First-principles data

Q: What does DFT-r2SCAN give for NaNbSe₄Ti in #8?
A: The energy above hull is 59 meV/atom, the cohesive energy is 4.40 eV/atom, the states at Fermi level is 0.24 per eV per atom, the unenhanced Sommerfeld coefficient is 3.92 mJ/(mol K²) and the density is 4.83 g/cm³.

Q: What does DFT-r2SCAN give for GaMg₂Zn in #38?
A: The energy above hull is 30 meV/atom, the cohesive energy is 2.07 eV/atom, the states at Fermi level is 0.27 per eV per atom, the unenhanced Sommerfeld coefficient is 2.52 mJ/(mol K²) and the density is 4.14 g/cm³.